When a Ge dopant on a Hf site (Ge_{Hf}) in glassy hafnium-oxygen (33.3 at.% Hf and 66.7 at.% O) (avg. over sites) is calculated with HSE06 (remark: this method failed its lab check; a learned potential made the glass), the charge-state transition level (+/0) referenced to the VBM is 0.83 eV, the charge-state transition level (+/0) under the CBM is 4.79 eV, the charge-state transition level (0/-) referenced to the VBM is 3.97 eV, the charge-state transition level (0/-) under the CBM is 1.64 eV, the charge-state transition level (-/2-) referenced to the VBM is 2.85 eV and the charge-state transition level (-/2-) under the CBM is 2.76 eV.
We ran r²SCAN+SOC on ordered Mg0.2Zn0.8O in P3m1 and found that its intrinsic electrical conductivity in the a direction divided by the relaxation time at 900 K is 0.0010 ×10¹⁸ per Ω m s.
When a Ti self-interstitial (Ti_{i}) in MgTi2O10P2 in P21/c is calculated with HSE06, the charge-state transition level (4+/3+) referenced to the VBM is 1.81 eV, the charge-state transition level (4+/3+) under the CBM is 3.26 eV, the charge-state transition level (3+/2+) referenced to the VBM is 2.46 eV and the charge-state transition level (3+/2+) under the CBM is 2.61 eV.
We ran r²SCAN+U on MoGaSrO5 in C2/c and found that its density of states effective mass for electrons is 3.3 mₑ, its effective density of states for electrons at T = 300 K is 1.5e+20 cm⁻³, its spacing of the two lowest conduction bands in the spin channel of the CBM is 0.04 eV, its mh is 2.7 mₑ, its hole density-of-states effective mass is 8.7 mₑ and its effective density of states at the valence band edge at 300 K is 6.5e+20 cm⁻³.
We ran r2SCAN on Co4W in I4/m and found that its polycrystalline shear wave velocity is 2.949 km/s and its Debye temperature derived from elastic moduli is 434.4 K.
When LiHS in Pmc21 is calculated with PBEsol+D3(BJ), the effective mass of electrons is 0.47 mₑ.
When KSrSb in P4/nmm (on the lattice of KCaSb) is calculated with r²SCAN0, the calculated electronic band gap is 2.87 eV.
When 1L PdSe2 supported on TaN (110) is calculated with r²SCAN+rVV10 (remark: the sheet didn't stay whole), the unrelaxed interfacial cleavage energy is 4.827 J/m^2, the interface distance d is 2.355 Å, the contact work function is 4.425 eV and the E_vac(with sheet) − E_vac(without sheet) is 0.800 eV.
When a Li dopant on a Sr site (Li_{Sr}) in MgSr2TeO6 in C2/m is calculated with r²SCAN with HSE06 band edges, the emission FWHM at 300 K for electron capture in charge state 0 is 0.68 eV.
When holes in ZnScRhO4 in Imma is calculated with HSE06+SOC, the S at carrier concentration 1e+18 cm⁻³ and T = 900 K is 766 μV/K, the S at carrier concentration 1e+19 cm⁻³ and T = 900 K is 568 μV/K, the S at carrier concentration 1e+20 cm⁻³ and T = 900 K is 371 μV/K and the S at carrier concentration 1e+21 cm⁻³ and T = 900 K is 188 μV/K.
We ran r²SCAN+rVV10 with HSE06 band edges on antisite La on the Ga sublattice (La_{Ga}) in GaZnLa3Se7 in P63 and found that its 300 K emission peak width (FWHM) for capture of a VBM hole by the -2 charge state is 0.37 eV.
We ran rVV10 on GdRh in Pm-3m and found that its magnetic moment per atom is 3.50 μB per atom. In the lab, GdRh (phase not stated) shows a saturation moment per atom of 3.3 μB (4.2 K).